## CaS2O7 (space group P-1)
DFT (r2SCAN) results
mean electron effective mass: 0.68 electron masses

## Na2ZnGe2S6 (space group Cc, monoclinic)
DFT (r2SCAN) results
mean electron effective mass: 0.75 electron masses

## TlNiRuCl6 (space group P312)
r2SCAN+U+rVV10 results
mean electron effective mass: 5.10 electron masses

## InAl3AsBi3 (space group Amm2)
MGGAC results
mean electron effective mass: 0.07 electron masses

## Ba2PtH4 (space group I4/mmm, tetragonal)
DFT (PBEsol) results
mean electron effective mass: 0.50 electron masses

## CdZn3O4 (space group P3m1, trigonal)
DFT (r2SCAN) results
mean electron effective mass: 0.16 electron masses

## Li5VCl8 (space group Cmmm)
r2SCAN+U results
mean electron effective mass: 15.00 electron masses

## Pb2RuCl8 (space group C2/m, monoclinic)
r2SCAN+rVV10 results
mean electron effective mass: 28.00 electron masses